In4TeSeS2 (Cm) / r2SCAN+D3(BJ) / electron effective mass 0.15 m_e